{"compound": "BaB4S7", "space_group": "Pmn21", "system": "at a temperature of 600 K", "method": "DFT (r2SCAN)", "κL along a [W/(m·K)]": 2.3, "LTC along the b-axis [W/(m·K)]": 3.3, "c-axis phonon thermal conductivity kph [W/(m·K)]": 3.5}
{"compound": "SrPt(BO3)2", "space_group": "R-3", "system": "at 300 K", "method": "DFT (r2SCAN)", "κL along a [W/(m·K)]": 12, "LTC along the b-axis [W/(m·K)]": 12, "c-axis phonon thermal conductivity kph [W/(m·K)]": 5.7}
{"compound": "NaP4N7", "space_group": "C2/c", "system": "at a temperature of 600 K", "method": "DFT (r2SCAN)", "κL along a [W/(m·K)]": 6.1, "LTC along the b-axis [W/(m·K)]": 8.1, "c-axis phonon thermal conductivity kph [W/(m·K)]": 14}
{"compound": "HgCd2S3", "space_group": "Cmc21", "system": "at 300 K", "method": "r2SCAN+rVV10", "κ_lat [W/(m·K)]": 1.3, "κL (isotopically pure) [W/(m·K)]": 1.3, "phonon thermal conductivity for a grain size of 100 nm [W/(m·K)]": 0.99, "phonon thermal diffusivity [mm²/s]": 0.87, "volumetric specific heat at constant volume [MJ/(m³ K)]": 1.53, "heat-capacity-weighted mean anharmonic linewidth relative to frequency (%)": 3.0}
{"compound": "FePt3O8", "space_group": "P63mc", "system": "at 600 K", "method": "DFT (r2SCAN)", "κL along a [W/(m·K)]": 11, "LTC along the b-axis [W/(m·K)]": 11, "c-axis phonon thermal conductivity kph [W/(m·K)]": 4.0}
{"compound": "LaHfSbO6", "space_group": "P-31c", "system": "at a temperature of 300 K", "method": "DFT (r2SCAN)", "κ_lat [W/(m·K)]": 5.7, "κL (isotopically pure) [W/(m·K)]": 5.7, "phonon thermal conductivity for a grain size of 100 nm [W/(m·K)]": 3.9, "phonon thermal diffusivity [mm²/s]": 2.6, "volumetric specific heat at constant volume [MJ/(m³ K)]": 2.22, "heat-capacity-weighted mean anharmonic linewidth relative to frequency (%)": 1.4}
{"compound": "BaY2S4", "space_group": "Pnma", "system": "at a temperature of 300 K", "method": "r2SCAN+rVV10", "κ_lat [W/(m·K)]": 3.5, "κL (isotopically pure) [W/(m·K)]": 3.5, "phonon thermal conductivity for a grain size of 100 nm [W/(m·K)]": 2.3, "phonon thermal diffusivity [mm²/s]": 2.3, "volumetric specific heat at constant volume [MJ/(m³ K)]": 1.51, "heat-capacity-weighted mean anharmonic linewidth relative to frequency (%)": 1.5}
{"compound": "Cr2VO5", "space_group": "I41/amd", "system": "at a temperature of 600 K", "method": "r2SCAN+U", "κL along a [W/(m·K)]": 9.1, "LTC along the b-axis [W/(m·K)]": 9.1, "c-axis phonon thermal conductivity kph [W/(m·K)]": 3.4}
{"compound": "Hf2SeS3", "space_group": "P-3m1", "system": "at a temperature of 300 K", "method": "r2SCAN+rVV10", "κL along a [W/(m·K)]": 12, "LTC along the b-axis [W/(m·K)]": 12, "c-axis phonon thermal conductivity kph [W/(m·K)]": 2.7}
{"compound": "BiAlO3", "space_group": "Pcca", "system": "at 300 K", "method": "DFT (r2SCAN)", "κL along a [W/(m·K)]": 6.0, "LTC along the b-axis [W/(m·K)]": 4.6, "c-axis phonon thermal conductivity kph [W/(m·K)]": 2.7}
{"compound": "WC-type MoC", "system": "at a temperature of 600 K", "method": "DFT (r2SCAN)", "remark": "metallic, and in good metals electrons carry most of the heat; by r2SCAN, their part is 87 W/(m K) at 300 K; the lattice part leaves out scattering by electrons, so may be too high", "κL along a [W/(m·K)]": 99, "LTC along the b-axis [W/(m·K)]": 99, "c-axis phonon thermal conductivity kph [W/(m·K)]": 110}
{"compound": "PtSe", "space_group": "P42/mmc", "system": "at 300 K", "method": "DFT (r2SCAN)", "κL along a [W/(m·K)]": 40, "LTC along the b-axis [W/(m·K)]": 40, "c-axis phonon thermal conductivity kph [W/(m·K)]": 34}
{"compound": "HgCd2Te2Se", "space_group": "Cmc21", "system": "at a temperature of 300 K", "method": "r2SCAN+rVV10", "κ_lat [W/(m·K)]": 0.77, "κL (isotopically pure) [W/(m·K)]": 0.77, "phonon thermal conductivity for a grain size of 100 nm [W/(m·K)]": 0.56, "phonon thermal diffusivity [mm²/s]": 0.62, "volumetric specific heat at constant volume [MJ/(m³ K)]": 1.24, "heat-capacity-weighted mean anharmonic linewidth relative to frequency (%)": 6.2}
{"compound": "LuAgSe2", "space_group": "P212121", "system": "at 300 K", "method": "DFT (r2SCAN)", "κL along a [W/(m·K)]": 0.85, "LTC along the b-axis [W/(m·K)]": 0.76, "c-axis phonon thermal conductivity kph [W/(m·K)]": 0.91}
{"compound": "Sr2Cu(HSeO3)2(SeO3)2", "space_group": "P-1", "system": "at a temperature of 300 K", "method": "DFT (r2SCAN)", "κL along a [W/(m·K)]": 2.4, "LTC along the b-axis [W/(m·K)]": 1.9}
{"compound": "Li2PtF6", "space_group": "P42/mnm", "system": "at a temperature of 300 K", "method": "DFT (r2SCAN)", "κ_lat [W/(m·K)]": 3.2, "κL (isotopically pure) [W/(m·K)]": 3.2, "phonon thermal conductivity for a grain size of 100 nm [W/(m·K)]": 2.6, "phonon thermal diffusivity [mm²/s]": 1.0, "volumetric specific heat at constant volume [MJ/(m³ K)]": 3.08, "heat-capacity-weighted mean anharmonic linewidth relative to frequency (%)": 4.7}
{"compound": "Ba2ScGaSe5", "space_group": "Cmc21", "system": "at a temperature of 600 K", "method": "r2SCAN+rVV10", "κ_lat [W/(m·K)]": 1.0, "κL (isotopically pure) [W/(m·K)]": 1.0, "phonon thermal conductivity for a grain size of 100 nm [W/(m·K)]": 0.87, "phonon thermal diffusivity [mm²/s]": 0.70, "volumetric specific heat at constant volume [MJ/(m³ K)]": 1.47, "heat-capacity-weighted mean anharmonic linewidth relative to frequency (%)": 3.7}
{"compound": "CaAl4Te7", "space_group": "Pmn21", "system": "at a temperature of 600 K", "method": "r2SCAN+rVV10", "κ_lat [W/(m·K)]": 0.81, "κL (isotopically pure) [W/(m·K)]": 0.82, "phonon thermal conductivity for a grain size of 100 nm [W/(m·K)]": 0.65, "phonon thermal diffusivity [mm²/s]": 0.69, "volumetric specific heat at constant volume [MJ/(m³ K)]": 1.18, "heat-capacity-weighted mean anharmonic linewidth relative to frequency (%)": 3.5}
{"compound": "hexagonal CaAl2O4", "system": "at a temperature of 600 K", "method": "DFT (r2SCAN)", "κL along a [W/(m·K)]": 1.9, "LTC along the b-axis [W/(m·K)]": 1.9, "c-axis phonon thermal conductivity kph [W/(m·K)]": 1.9}
{"compound": "InCl3", "space_group": "C2/m", "system": "at 300 K", "method": "r2SCAN+rVV10", "κ_lat [W/(m·K)]": 2.3, "κL (isotopically pure) [W/(m·K)]": 2.3, "phonon thermal conductivity for a grain size of 100 nm [W/(m·K)]": 1.7, "phonon thermal diffusivity [mm²/s]": 1.6, "volumetric specific heat at constant volume [MJ/(m³ K)]": 1.47, "heat-capacity-weighted mean anharmonic linewidth relative to frequency (%)": 2.7}
{"compound": "CuZn2AlS4", "space_group": "I-42m", "system": "at a temperature of 300 K", "method": "DFT (r2SCAN)", "κ_lat [W/(m·K)]": 12, "κL (isotopically pure) [W/(m·K)]": 12, "phonon thermal conductivity for a grain size of 100 nm [W/(m·K)]": 4.0, "phonon thermal diffusivity [mm²/s]": 6.4, "volumetric specific heat at constant volume [MJ/(m³ K)]": 1.93, "heat-capacity-weighted mean anharmonic linewidth relative to frequency (%)": 2.4}
{"compound": "Mn5O9F", "space_group": "P1", "system": "at a temperature of 600 K", "method": "r2SCAN+U+rVV10", "κL along a [W/(m·K)]": 4.2, "LTC along the b-axis [W/(m·K)]": 24, "c-axis phonon thermal conductivity kph [W/(m·K)]": 23}
{"compound": "Cu2InAlTe4", "space_group": "I-42m", "system": "at a temperature of 600 K", "method": "r2SCAN+rVV10", "κ_lat [W/(m·K)]": 3.8, "κL (isotopically pure) [W/(m·K)]": 3.8, "phonon thermal conductivity for a grain size of 100 nm [W/(m·K)]": 2.0, "phonon thermal diffusivity [mm²/s]": 2.7, "volumetric specific heat at constant volume [MJ/(m³ K)]": 1.44, "heat-capacity-weighted mean anharmonic linewidth relative to frequency (%)": 3.4}
{"compound": "Sr2PtSbO6", "space_group": "C2/m", "system": "at a temperature of 300 K", "method": "DFT (r2SCAN)", "κ_lat [W/(m·K)]": 5.5, "κL (isotopically pure) [W/(m·K)]": 5.6, "phonon thermal conductivity for a grain size of 100 nm [W/(m·K)]": 3.7, "phonon thermal diffusivity [mm²/s]": 2.4, "volumetric specific heat at constant volume [MJ/(m³ K)]": 2.34, "heat-capacity-weighted mean anharmonic linewidth relative to frequency (%)": 2.2}
{"compound": "PrPS", "space_group": "Pnma", "system": "at 600 K", "method": "DFT (r2SCAN)", "κ_lat [W/(m·K)]": 2.9, "κL (isotopically pure) [W/(m·K)]": 2.9, "phonon thermal conductivity for a grain size of 100 nm [W/(m·K)]": 2.2, "phonon thermal diffusivity [mm²/s]": 1.6, "volumetric specific heat at constant volume [MJ/(m³ K)]": 1.79, "heat-capacity-weighted mean anharmonic linewidth relative to frequency (%)": 2.2}
{"compound": "MgHg2S3", "space_group": "Cmc21", "system": "at 300 K", "method": "r2SCAN+rVV10", "κ_lat [W/(m·K)]": 0.65, "κL (isotopically pure) [W/(m·K)]": 0.66, "phonon thermal conductivity for a grain size of 100 nm [W/(m·K)]": 0.51, "phonon thermal diffusivity [mm²/s]": 0.42, "volumetric specific heat at constant volume [MJ/(m³ K)]": 1.55, "heat-capacity-weighted mean anharmonic linewidth relative to frequency (%)": 5.6}
{"compound": "AlSiSe3", "space_group": "P-31m", "system": "at a temperature of 300 K", "method": "r2SCAN+rVV10", "κ_lat [W/(m·K)]": 7.8, "κL (isotopically pure) [W/(m·K)]": 8.0, "phonon thermal conductivity for a grain size of 100 nm [W/(m·K)]": 4.8, "phonon thermal diffusivity [mm²/s]": 4.8, "volumetric specific heat at constant volume [MJ/(m³ K)]": 1.63, "heat-capacity-weighted mean anharmonic linewidth relative to frequency (%)": 1.9}
{"compound": "tetragonal spinel LiZnNbO4", "system": "at a temperature of 300 K", "method": "DFT (r2SCAN)", "κL along a [W/(m·K)]": 4.9, "LTC along the b-axis [W/(m·K)]": 4.9, "c-axis phonon thermal conductivity kph [W/(m·K)]": 5.4}
{"compound": "BaFe2(SeO3)4", "space_group": "P2/c", "system": "at a temperature of 300 K", "method": "r2SCAN+U", "κL along a [W/(m·K)]": 1.3, "LTC along the b-axis [W/(m·K)]": 1.6, "c-axis phonon thermal conductivity kph [W/(m·K)]": 1.2}
{"compound": "Gd3ScO6", "space_group": "R-3", "system": "at a temperature of 300 K", "method": "DFT (r2SCAN)", "κ_lat [W/(m·K)]": 10, "κL (isotopically pure) [W/(m·K)]": 10, "phonon thermal conductivity for a grain size of 100 nm [W/(m·K)]": 4.8, "phonon thermal diffusivity [mm²/s]": 4.3, "volumetric specific heat at constant volume [MJ/(m³ K)]": 2.31, "heat-capacity-weighted mean anharmonic linewidth relative to frequency (%)": 1.7}
{"compound": "Ca5Ga2N4", "space_group": "Cmce", "system": "at a temperature of 300 K", "method": "DFT (r2SCAN)", "remark": "metallic, and in good metals electrons carry most of the heat; the lattice part leaves out scattering by electrons, so may be too high", "κ_lat [W/(m·K)]": 4.9, "κL (isotopically pure) [W/(m·K)]": 5.0, "phonon thermal conductivity for a grain size of 100 nm [W/(m·K)]": 3.1, "phonon thermal diffusivity [mm²/s]": 2.4, "volumetric specific heat at constant volume [MJ/(m³ K)]": 2.02, "heat-capacity-weighted mean anharmonic linewidth relative to frequency (%)": 1.7}
{"compound": "Mo2Se3S", "space_group": "P-6m2", "system": "at a temperature of 600 K", "method": "r2SCAN+rVV10", "κL along a [W/(m·K)]": 30, "LTC along the b-axis [W/(m·K)]": 30, "c-axis phonon thermal conductivity kph [W/(m·K)]": 0.79}